First-principles data

Q: What does r²SCAN give for Sc₃AlB₈ [#191]?
A: The bulk modulus B_0 is 199 GPa.

Q: What does r²SCAN with HSE06 band edges give for Ge replacing P in Li₃P₇ [#19] (site 4a at 0.03 0.94 0.57, in the growth that favours it most) (remark: further charges may be stable)?
A: The ΔH_f (E_F = E_VBM + E_g/2) is 0.55 eV.